formula & space group & functional & strongest infrared line [cm-1] & strongest infrared line's intensity [km/mol] & total infrared intensity [km/mol] & highest polar longitudinal frequency [cm-1] \\
\hline
SrSn2O3 & Pcca, no. 54 & r2SCAN+rVV10 and r2SCAN & 477 & 848 & 3651 & 567 \\
Zr3O3N2 & Cm, no. 8 & DFT (r2SCAN) & 435 & 3904 & 13532 & 849 \\
Y2Si(PO4)2(P2O7) & P2_12_12, no. 18 & DFT (r2SCAN) & 1026 & 2318 & 18315 & 1319 \\
Li4Al3Ge3O12Br sodalite & - & DFT (r2SCAN) & 818 & 5371 & 12175 & 908 \\
CaNi2Fe(PO4)3 & Imma, no. 74 & r2SCAN+U and PBEsol+U & 878 & 2150 & 14316 & 1168 \\
scheelite-type NaIO4 & I41/a & DFT (r2SCAN) & 836 & 576 & 1793 & 873 \\
MgSc2SnO6 & R3, no. 146 & DFT (r2SCAN) & 443 & 2255 & 9088 & 718 \\
NaZnAs & P4/nmm, no. 129 & DFT (r2SCAN) & 153 & 528 & 688 & 237 \\
Ba(SCN)Cl & P2_1/m, no. 11 & DFT (r2SCAN) & 2113 & 1328 & 1784 & 2147 \\
CaSnTeO6 & P312 & DFT (r2SCAN) & 531 & 2411 & 5525 & 719 \\
ZrGeF6 & Fm-3m & DFT (r2SCAN) & 386 & 3060 & 5213 & 589 \\
Sr2CoWO6 & C2/m, no. 12 & r2SCAN+U and HSE06 & 316 & 1446 & 10246 & 764 \\
Nd4B4O11F2 & C2/c & DFT (r2SCAN) & 1266 & 2929 & 17857 & 1392 \\
InSe & C2/m, no. 12 & r2SCAN+rVV10 and r2SCAN & 119 & 188 & 378 & 211 \\
MnTiO4 & P21/c & r2SCAN+U and HSE06 & 372 & 1933 & 11873 & 809 \\
AuOF & R-3, no. 148 & DFT (r2SCAN) & 664 & 162 & 635 & 682 \\